| Compound | Symmetry | measured | Functional | Remark | Result |
|---|---|---|---|---|---|
| intermetallic BaMg4Pd2 | P42/mnm, tetragonal | - | r2SCAN meta-GGA | - | elastic constant (C11) 71.5 GPa; elastic constant (C12) 36.3 GPa; elastic constant (C13) 41.4 GPa; elastic constant (C33) 80.9 GPa; elastic constant (C44) 30.4 GPa; elastic constant (C66) 26.7 GPa |
| Nb6NiRh | Pm-3 | - | r2SCAN meta-GGA | - | interband ε2 (3 eV) 18; interband ε2 (5 eV) 12 |
| RbNa8Ga3P6 (rubidium sodium gallium phosphide) | Pnma, orthorhombic | RbNa8Ga3P6 (phase not stated): density 2.58 g/cm³ (single crystal, 200 K, orthorhombic, X-ray density) | r2SCAN meta-GGA | - | energy above hull 0.0 meV/atom; cohesive energy 2.68 eV/atom; density 2.61 g/cm³ |
| MgZnMo2O8 (magnesium zinc molybdenum oxide) | P2, monoclinic | - | r2SCAN+rVV10 | doubtful: it includes the strain energy of another functional's geometry | formation energy -2.3 eV/atom |